Within r2SCAN, Ti4W2C3As3 (C2/c) is found to have a ΔE_hull of 8 meV/atom, a cohesive energy Ec of 6.27 eV atom⁻¹, a density of states at the Fermi level of 0.30 per eV per atom, a bare electronic specific heat coefficient γ of 8.4 mJ/(mol K²), a ρ_calc of 8.59 g/cm^3 and a DFT+SOC formation energy of -0.747 eV atom⁻¹. Hf2ZrAs (Cmcm) was studied in r2SCAN, where its ΔE_hull equals 2 meV/atom, its cohesive energy Ec equals 6.08 eV atom⁻¹, its density of states at the Fermi level equals 0.56 per eV per atom, its bare electronic specific heat coefficient γ equals 5.28 mJ/(mol K²), its ρ_calc equals 10.67 g/cm^3 and its DFT+SOC formation energy equals -0.757 eV atom⁻¹.